Calculated properties

[PET-MAD-S 1.6 (machine-learned potential)] Ru3 Sc2 Sn1 (#65): lowest optical phonon at the zone centre (negative if imaginary) = 95.97 cm⁻¹
[DFT (PBEsol)] wurtzite-stannite MgCu2SiS4: lowest optical phonon at the zone centre (negative if imaginary) = 58.22 cm⁻¹, mean electronic relative permittivity = 6.897, long-wavelength refractive index (mean over directions) = 2.626
[r2SCAN meta-GGA] B2 C2 Mg1 (#58): lowest optical phonon at the zone centre (negative if imaginary) = 151.8 cm⁻¹, mean electronic relative permittivity = 7.704, long-wavelength refractive index (mean over directions) = 2.776
[HISS] Au3 Cu1 (#221): lowest optical phonon at the zone centre (negative if imaginary) = 88.88 cm⁻¹